First-principles data

formula & space group & theory & result \\
\hline
Zr5FeSn3 & P63/mcm & r2SCAN & field gradient Vzz (Fe) -3.16 ×10²¹ V/m²; field gradient's asymmetry (Fe) 0.00; field gradient Vzz (Sn) -10.1 ×10²¹ V/m²; field gradient's asymmetry (Sn) 0.68 \\
Li2NpSnSe4 & P2/m & r2SCAN & field gradient Vzz (Sn) 1.77 ×10²¹ V/m²; field gradient's asymmetry (Sn) 0.44 \\
K$_{3}$VO$_{4}$·7H$_{2}$O & P2$_{1}$ & r2SCAN & field gradient Vzz (V) -0.32 ×10²¹ V/m²; field gradient's asymmetry (V) 0.80; quadrupole coupling size (V) 0.400 MHz; highest NQR line (V) 0.080 MHz \\
C$_{17}$H$_{17}$ClN$_{2}$O & P$\bar{1}$ & r²SCAN+rVV10 & field gradient Vzz (O) -14.6 ×10²¹ V/m²; field gradient's asymmetry (O) 0.45; quadrupole coupling size (O) 9.03 MHz; highest NQR line (O) 2.61 MHz; field gradient Vzz (Cl) 34.8 ×10²¹ V/m²; field gradient's asymmetry (Cl) 0.15 \\
Tl$_{2}$Ga$_{2}$Sb$_{2}$O$_{7}$ & P$\bar{3}$m1 & r2SCAN & field gradient Vzz (Tl) 2.10 ×10²¹ V/m²; field gradient's asymmetry (Tl) 0.00; field gradient Vzz (Ga) -1.40 ×10²¹ V/m²; field gradient's asymmetry (Ga) 0.00; quadrupole coupling size (Ga) 5.79 MHz; highest NQR line (Ga) 2.90 MHz \\
KLiHfCl6 & P-31c & r²SCAN+rVV10 & field gradient Vzz (K) -0.72 ×10²¹ V/m²; field gradient's asymmetry (K) 0.00; quadrupole coupling size (K) 1.05 MHz; highest NQR line (K) 0.525 MHz; field gradient Vzz (Li) 0.00 ×10²¹ V/m²; field gradient Vzz (Hf) -1.04 ×10²¹ V/m² \\
FrCr$_{5}$Te$_{8}$ & C2/m & r²SCAN+rVV10 & field gradient Vzz (Fr) 18.3 ×10²¹ V/m²; field gradient's asymmetry (Fr) 0.45 \\
CaCoO$_{3}$ & P$\bar{1}$ & r²SCAN+U & field gradient Vzz (Ca) 2.35 ×10²¹ V/m²; field gradient's asymmetry (Ca) 0.72; quadrupole coupling size (Ca) 2.32 MHz; highest NQR line (Ca) 0.469 MHz \\
Ca$_{2}$RhIr$_{3}$Ge$_{4}$ & P$\bar{4}$m2 & r2SCAN & field gradient Vzz (Ca) 0.96 ×10²¹ V/m²; field gradient's asymmetry (Ca) 0.26; quadrupole coupling size (Ca) 0.950 MHz; highest NQR line (Ca) 0.202 MHz; field gradient's asymmetry (Rh) 0.00 \\
Mg$_{7}$NiSi$_{4}$O$_{16}$ & P$\bar{1}$ & r²SCAN+U & field gradient Vzz (Ni) -1.58 ×10²¹ V/m²; field gradient's asymmetry (Ni) 0.55; quadrupole coupling size (Ni) 6.19 MHz; highest NQR line (Ni) 3.25 MHz \\
F6 K2 Pd1 Rb1 & P2$_{1}$/c, No. 14 & r2SCAN & field gradient Vzz (Rb) 2.73 ×10²¹ V/m²; field gradient's asymmetry (Rb) 0.89; quadrupole coupling size (Rb) 8.81 MHz; highest NQR line (Rb) 4.95 MHz; field gradient Vzz (K) 2.17 ×10²¹ V/m²; field gradient's asymmetry (K) 0.57 \\
Pd2CuAl3 & P4/mmm & r2SCAN & field gradient Vzz (Pd) 1.00 ×10²¹ V/m²; field gradient's asymmetry (Pd) 0.00; quadrupole coupling size (Pd) 15.9 MHz; highest NQR line (Pd) 4.78 MHz; field gradient Vzz (Cu) -1.60 ×10²¹ V/m²; field gradient's asymmetry (Cu) 0.00 \\
Cs2CaV2O7 & P21/c & r2SCAN & field gradient Vzz (Ca) 1.33 ×10²¹ V/m²; field gradient's asymmetry (Ca) 0.14; quadrupole coupling size (Ca) 1.31 MHz; highest NQR line (Ca) 0.281 MHz \\
ordered LaSb$_{0.5}$P$_{0.5}$ & P4/mmm & r²SCAN+rVV10 & field gradient Vzz (Sb) -1.04 ×10²¹ V/m²; field gradient's asymmetry (Sb) 0.00; quadrupole coupling size (Sb) 13.7 MHz; highest NQR line (Sb) 4.10 MHz; field gradient Vzz (P) 0.28 ×10²¹ V/m²; field gradient's asymmetry (P) 0.00 \\
Sc2Nb4In3C3 & C2/c & r2SCAN & field gradient Vzz (Sc) 1.54 ×10²¹ V/m²; field gradient's asymmetry (Sc) 0.51; quadrupole coupling size (Sc) 8.17 MHz; highest NQR line (Sc) 1.70 MHz \\
Rb$_{2}$BaAcF$_{8}$ & I$\bar{4}$m2 & r2SCAN & field gradient Vzz (F) 4.85 ×10²¹ V/m²; field gradient's asymmetry (F) 0.42 \\
Sm$_{2}$Co(SO$_{4}$)$_{2}$(TeO$_{3}$)$_{2}$ & P$\bar{1}$ & r²SCAN+U & field gradient Vzz (Co) 10.2 ×10²¹ V/m²; field gradient's asymmetry (Co) 0.45; quadrupole coupling size (Co) 104 MHz; highest NQR line (Co) 21.8 MHz; field gradient Vzz (Te) -48.8 ×10²¹ V/m²; field gradient's asymmetry (Te) 0.13 \\
Rb$_{3}$Ce$_{2}$SnS$_{6}$ & C2/m & r²SCAN+rVV10 & field gradient Vzz (Sn) -0.45 ×10²¹ V/m²; field gradient's asymmetry (Sn) 0.32 \\
TiMnCu$_{4}$Al$_{2}$ & P4/mmm & r2SCAN & field gradient Vzz (Ti) -1.43 ×10²¹ V/m²; field gradient's asymmetry (Ti) 0.00; quadrupole coupling size (Ti) 8.54 MHz; highest NQR line (Ti) 1.83 MHz; field gradient Vzz (Mn) 0.37 ×10²¹ V/m²; field gradient's asymmetry (Mn) 0.00 \\
ScZrSe$_{2}$ & Imm2 & r2SCAN & field gradient Vzz (Sc) 0.42 ×10²¹ V/m²; field gradient's asymmetry (Sc) 0.74; quadrupole coupling size (Sc) 2.23 MHz; highest NQR line (Sc) 0.449 MHz; field gradient Vzz (Zr) -3.09 ×10²¹ V/m²; field gradient's asymmetry (Zr) 0.07 \\
LaZrGa$_{3}$ & Cmcm & r2SCAN & field gradient Vzz (La) 3.98 ×10²¹ V/m²; field gradient's asymmetry (La) 0.96; quadrupole coupling size (La) 19.8 MHz; highest NQR line (La) 3.83 MHz; field gradient Vzz (Zr) -5.75 ×10²¹ V/m²; field gradient's asymmetry (Zr) 0.05 \\
Ti3RuO8 & Immm & r2SCAN & field gradient Vzz (Ru) 17.4 ×10²¹ V/m²; field gradient's asymmetry (Ru) 0.31; quadrupole coupling size (Ru) 194 MHz; highest NQR line (Ru) 57.1 MHz \\
ThFe5 & P6/mmm & r2SCAN & field gradient Vzz (Th) -5.09 ×10²¹ V/m²; field gradient's asymmetry (Th) 0.00; quadrupole coupling size (Th) 383 MHz; highest NQR line (Th) 115 MHz \\
La2Pt4Zn3Sn & P-4m2 & r2SCAN & field gradient Vzz (La) 4.01 ×10²¹ V/m²; field gradient's asymmetry (La) 0.39; quadrupole coupling size (La) 20.0 MHz; highest NQR line (La) 4.22 MHz; field gradient Vzz (Sn) -4.77 ×10²¹ V/m²; field gradient's asymmetry (Sn) 0.00 \\